DFT results

Ba₃Cd₂Sb₄ (No. 12)
functional: r2SCAN+SOC
remark: The undoped crystal's own electrons and holes change the coefficient by 10 μV/K or more up to 10²⁰ per cm³ at 300 K, up to 10²⁰ at 600 K and up to 10²¹ at 900 K, and the second set's often at heavier doping and lower temperature too. Those values, of which some even have their sign reversed, hang on the overlap, and on giving electrons and holes the same relaxation time. r2SCAN can close a real gap. HSE06 gives these bands no gap
electrical conductivity divided by relaxation time (undoped, third-best conducting axis, 300 K): 1.8 ×10¹⁸ per Ω m s
electrical conductivity divided by relaxation time (undoped, third-best conducting axis, 600 K): 2.1 ×10¹⁸ per Ω m s
electrical conductivity divided by relaxation time (undoped, third-best conducting axis, 900 K): 2.3 ×10¹⁸ per Ω m s

SrWON₂ (No. 1)
functional: HSE06+SOC
intrinsic σ/τ at 900 K: 0.0020 ×10¹⁸ per Ω m s